With r2SCAN+rVV10 shifted to the HSE06 gap, we obtain for TcO3Cl (P21/c) a refractive index for 589 nm light polarised at an angle of 14° to the a-axis of 2.15, a b-axis refractive index at 589 nm of 2.18 and a RI at 589 nm (48° from the c axis) of 2.19.
Calculations on Mg2NiO3 (P-3m1) with HSE06 hybrid DFT yield a maximum absolute site-projected moment within Ni spheres of 1.71 μ_B and a maximum absolute site-projected moment within O spheres of 0.13 μ_B.
Calculations on PbLaCoSbO6 (Pc) with r2SCAN+U yield a Sb 5p electron count per atom (filled states) of 1.0, a mean energy of the filled antimony 5p states measured from the valence band edge of -5.31 eV, an O 2p electron count per atom (filled states) of 5.0 and a mean energy of the filled oxygen 2p states measured from the valence band edge of -2.87 eV.
With r2SCAN and HSE06, we obtain for Ba3Er2Cu2PtO10 (C2/m) a high-frequency dielectric constant of 4.35, an ionic part of the relative permittivity of 10.2, a refractive index n of 2.09, a double refraction of 0.159, a reflectivity below the band gap of 0.124 and an electronic polarizability of 32.1 Å³ per formula unit.